DFT results

Kr (P6$_3$/mmc) / HSE06+D3 / theoretical bandgap energy: 8.6 eV; vs observed: Kr (solid): band gap 11.6 eV (direct)
Mg$_6$S$_2$Te$_3$Se (P1) / DFT-r2SCAN / mass density: 3.275 g cm⁻³ / average distance from each atom to its closest neighbor: 2.556 Å / a-axis length: 7.441 Å / unit-cell edge length b: 7.475 Å / c lattice constant: 7.482 Å / average nearest-neighbor distance at the 4-coordinate Mg site: 2.649 Å
Hf$_4$SnS$_7$Se$_3$ (P3m1) / r2SCAN+D3(BJ) / theoretical maximum gap around the Fermi energy: 0.823 eV / theoretical HOMO-LUMO energy gap ΔE$_{HL}$: 0.823 eV
BaZn$_2$(AsO$_4$)$_2$ (R$\bar{3}$) / DFT-r2SCAN / hole effective mass in the ab plane: 1.9 m₀ / hole effective mass along the c axis: 17 m₀
Y$_2$CBr$_2$ (P$\bar{3}$m1) / r2SCAN+rVV10 / Br quadrupolar coupling magnitude: 33.4 MHz / highest ν$_{NQR}$(Br): 16.7 MHz
Ca$_3$CoNb$_2$O$_9$ (P2$_1$/c) / r2SCAN+U / 46 component of the elastic stiffness tensor in Voigt notation: -3.9 GPa
Ag$_5$Zn$_5$Ga$_2$ (C2/m) / DFT-r2SCAN / L*: 91 / CIELAB a*: 0.00 / b* value: 2 / chroma (C*$_{ab}$): 2
interface of CdTe$_{0.875}$Se$_{0.125}$ with Cd$_{0.375}$Zn$_{0.625}$Te, strained to MgTe (110) / HSE06 + SOC / barrier height for electrons going from CdTe0.875Se0.125 to Cd0.375Zn0.625Te: 0.230 eV / barrier height for holes going from CdTe0.875Se0.125 to Cd0.375Zn0.625Te: -0.121 eV / theoretical E$_g$(CdTe0.875Se0.125): 1.17 eV / theoretical E$_g$(Cd0.375Zn0.625Te): 1.28 eV